Calculated properties

HSE06 run on MgY3C [Pm-3m] finished: unit cell volume (Z = 1) = 124.5 Å³
MS2 run on Rb3Ti3O(PO4)3(P2O7) [Pca21] finished: volume of the unit cell (Z = 4) = 1720 Å³
r2SCAN run on Cu2BeGeS4 [I-4] finished: unit-cell volume (Z = 2) = 274.1 Å³, volume per atom = 17.13 Å³
PBE run on Na4BrCl3 [Pm-3m] finished: unit cell volume = 192.8 Å³, number of formula units Z = 1
PET-OMat-S (machine-learned potential) run on Ti3Pt2NiGe3 [I-4m2] finished: unit cell volume (18 atoms) = 306.5 Å³
r2SCAN run on Li2GeAs2 [C2/c] finished: unit cell volume (40 atoms) = 836.0 Å³, volume per atom = 20.90 Å³
r²SCAN+D3(BJ)-ATM run on LuAl3O6 [R3] finished: unit cell volume (hexagonal axes) = 283.6 Å³, number of formula units Z = 3
r2SCAN run on Hf2CoCuGe2 [P3m1] finished: unit cell volume = 93.90 Å³, number of atoms in the cell = 6, volume per atom = 15.65 Å³
MACE-MPA-0 (machine-learned potential) run on CuV2Se4 [C2/m] finished: unit cell volume (Z = 2) = 261.3 Å³, volume per atom = 18.66 Å³
MACE-MPA-0 (machine-learned potential) run on brookite titanium dioxide [Pbca] finished: unit cell volume (24 atoms) = 265.8 Å³
r²SCAN+U run on CdNiRhF6 [P-31c] finished: unit cell volume (Z = 2) = 236.7 Å³, volume per atom = 13.15 Å³
r2SCAN run on Ga7P2As3Sb2 [R3m] finished: cell volume (hexagonal axes) = 995.0 Å³, number of formula units Z = 3, volume per atom = 23.69 Å³
PBEsol run on ZnSiN2 (zinc silicon nitride) [R-3m] finished: unit cell volume (hexagonal axes) = 102.5 Å³, number of formula units Z = 3
rVV10 run on C7H6N2S8 [C2] finished: unit cell volume (Z = 4) = 1307 Å³
MACE-MPA-0 (machine-learned potential) run on Lu2Zr2O7 pyrochlore finished: unit cell volume (88 atoms) = 1143 Å³, volume per atom = 12.98 Å³
PBE run on BaSrAg2As2 [P-3m1] finished: volume of the unit cell = 161.2 Å³, number of atoms in the cell = 6